DFT results

Compound	Symmetry	Functional	Result
ZrAuZn	P63/mmc	DFT-r2SCAN	interband ε2 (3 eV) 11; interband ε2 (5 eV) 8.1
AuCaCdIn	#36	DFT-r2SCAN	interband ε2 (3 eV) 14; interband ε2 (5 eV) 3.4
Al3CaLa5	#193	DFT-r2SCAN	interband ε2 (3 eV) 8.4; interband ε2 (5 eV) 5.8
Ag2BaGaSn	#129	DFT-r2SCAN	interband ε2 (0.5 eV) 37; interband ε2 (0.75 eV) 46; interband ε2 (1 eV) 43; interband ε2 (1.25 eV) 27; interband ε2 (1.5 eV) 21; interband ε2 (2 eV) 14
Sc8CP3Se3	R-3m	DFT-r2SCAN	interband ε2 (0.5 eV) 22; interband ε2 (0.75 eV) 5.9; interband ε2 (1 eV) 6.4; interband ε2 (1.25 eV) 6.5; interband ε2 (1.5 eV) 6.0; interband ε2 (2 eV) 4.9
TiTa3In2C2	P3m1	DFT-r2SCAN	interband ε2 (0.5 eV) 50; interband ε2 (0.75 eV) 33; interband ε2 (1 eV) 25; interband ε2 (1.25 eV) 27; interband ε2 (1.5 eV) 22; interband ε2 (2 eV) 16
Au2MgScSi2	#187	DFT-r2SCAN	interband ε2 (3 eV) 18; interband ε2 (5 eV) 8.5
Fe3MnMo2	#194	DFT-r2SCAN	interband ε2 (3 eV) 20; interband ε2 (5 eV) 10
Mg5PdZn4	#123	DFT-r2SCAN	interband ε2 (3 eV) 7.2; interband ε2 (5 eV) 1.8
Ni3ScSi2	#191	DFT-r2SCAN	interband ε2 (3 eV) 12; interband ε2 (5 eV) 7.8
AlCu2InPd2Ti2	#115	DFT-r2SCAN	interband ε2 (0.5 eV) 20; interband ε2 (0.75 eV) 31; interband ε2 (1 eV) 44; interband ε2 (1.25 eV) 31; interband ε2 (1.5 eV) 21; interband ε2 (2 eV) 14
Ba2F8La	#71	DFT-r2SCAN	interband ε2 (3 eV) 0.00; interband ε2 (5 eV) 0.00